Calculations on GeO2 [Cc] with MACE-MPA-0 (machine-learned potential) yield a conventional cell volume (Z = 8) of 412.6 Å³. Calculations on TiSiGe [C2/m] with revTPSS (remark: doubtful: the result may have an error that comes from the set-up or the analysis) yield a volume of the unit cell (Z = 8) of 347.6 Å³. With r2SCAN, we obtain for Al6 Mo1 Re2 [#21] a unit cell volume (Z = 2) of 262.6 Å³. With r2SCANh, we obtain for Ge1 Li1 Sb1 Te3 [#1] a unit cell volume of 176.4 Å³ and a number of atoms in the cell of 6. With vdW-DF3-opt1, we obtain for Bi2 Sc1 Se4 [#166] a unit cell volume (hexagonal axes, 21 atoms) of 544.1 Å³. With BLYP+D3, we obtain for Al2 Br1 Cl1 S2 [#8] a cell volume of 301.6 Å³ and a number of atoms in the cell of 12. Calculations on α-quartz SiO₂ with PBE+D3(BJ) yield a unit-cell volume of 113.9 Å³ and a number of atoms in the cell of 9. With r2SCAN+rVV10, we obtain for layered LiCoO₂ a conventional cell volume (hexagonal axes) of 94.32 Å³, a number of formula units Z of 3 and a volume per atom of 7.860 Å³.